DFT results

DFT-PBEsol run on CoPd2RuGe8 (C2) finished: unit cell volume = 382.4 Å³, number of formula units Z = 2
MACE-MPA-0 (machine-learned potential) run on TbIr2Si2 (P4/nmm) finished: cell volume (Z = 2) = 169.0 Å³
CHGNet 0.3.0 (machine-learned potential) run on GaI₃O₉ (P6₃) finished: unit-cell volume (26 atoms) = 387.4 Å³, volume per atom = 14.90 Å³
BEEF-vdW run on AuPd3 (I4/mmm) finished: unit cell volume = 131.6 Å³, number of atoms in the cell = 8, volume per atom = 16.45 Å³
PET-OMAD-S (machine-learned potential) run on In₅N₂As₂Sb (R3m) finished: unit cell volume (hexagonal axes) = 711.6 Å³, number of formula units Z = 3, volume per atom = 23.72 Å³
PET-OMat-S (machine-learned potential) run on Ga2AuBi3 (P6/mmm) finished: unit-cell volume (Z = 1) = 157.7 Å³, volume per atom = 26.28 Å³
DFT-PBEsol run on face-centered cubic barium finished: volume of the conventional unit cell = 233.4 Å³, number of atoms in the cell = 4
SevenNet-l3i5 (machine-learned potential) run on Hf₂GeSiO₈ (I4̄) finished: volume of the unit cell = 245.3 Å³, number of formula units Z = 2, volume per atom = 10.22 Å³
r2SCAN+rVV10 run on AsS₃ (P321) finished: cell volume V (8 atoms) = 230.2 Å³
DFT (r2SCAN) run on Zr₂Mn₃Ge (R3̄m) finished: unit-cell volume (hexagonal axes) = 297.2 Å³, number of formula units Z = 3
PET-OMat-S (machine-learned potential) run on Na₂Cd₂PSb (R3m) finished: unit cell volume (hexagonal axes) = 461.9 Å³, number of formula units Z = 3, volume per atom = 25.66 Å³
r2SCAN+rVV10 run on AgMg₂GaSe₄ (I4̄2m) finished: unit cell volume (Z = 2) = 404.0 Å³, volume per atom = 25.25 Å³
DFT (r2SCAN) run on AuBiAs2 (C2/m) finished: volume of the unit cell = 192.8 Å³, number of atoms in the cell = 8
PET-OMAD-S (machine-learned potential) run on antifluorite potassium selenide finished: unit cell volume = 441.1 Å³, number of atoms in the cell = 12
DFT-PBEsol run on Ti₂TaMoCu₂ (P4mm) finished: volume of the conventional unit cell (Z = 1) = 87.81 Å³
DFT-PBEsol run on InGaO₃ (R3) finished: conventional cell volume (hexagonal axes) = 357.5 Å³, number of formula units Z = 6